Simulation summary

## HgAu2F8 in P4/mcc, at 300 K
DFT (r2SCAN) results
κph ∥ a: 0.90 W/(m·K)
κph ∥ b: 0.90 W/(m·K)
κph ∥ c: 1.3 W/(m·K)

## ZnFeCrO4 in Imma, at 600 K
r²SCAN+U results
lattice heat conductivity: 12 W/(m·K)
lattice thermal conductivity without isotope scattering: 12 W/(m·K)
phonon thermal conductivity for a grain size of 100 nm: 6.5 W/(m·K)
lattice thermal diffusivity αL: 3.2 mm²/s
ρc_v: 3.64 MJ/(m³ K)
heat-capacity-weighted anharmonic linewidth-to-frequency ratio in percent: 2.5

## Ca3Al2N4 in Pnna, at 600 K
DFT (r2SCAN) results
lattice heat conductivity: 2.7 W/(m·K)
lattice thermal conductivity without isotope scattering: 2.7 W/(m·K)
phonon thermal conductivity for a grain size of 100 nm: 2.5 W/(m·K)
lattice thermal diffusivity αL: 0.97 mm²/s
ρc_v: 2.77 MJ/(m³ K)
heat-capacity-weighted anharmonic linewidth-to-frequency ratio in percent: 4.2

## Cu2MgSiTeSe3 in Cm, at 600 K
DFT (r2SCAN) results
κph ∥ a: 1.9 W/(m·K)
κph ∥ b: 2.1 W/(m·K)
κph ∥ c: 1.8 W/(m·K)